Computed values

[SevenNet-0 (machine-learned potential)] Ga₃In₂As₂Sb₃ (space group Imm2): unit-cell volume = 596.4 Å³, number of formula units Z = 2
[r2SCAN+rVV10] alpha-SnO (space group P4/nmm): unit-cell volume = 68.53 Å³, number of atoms in the cell = 4
[SevenNet-0 (machine-learned potential)] VNi (space group I41/amd): unit-cell volume = 96.77 Å³, number of formula units Z = 4
[MACE-MPA-0 (machine-learned potential)] CuAgSb2N4 (space group I-4): unit-cell volume (16 atoms) = 237.1 Å³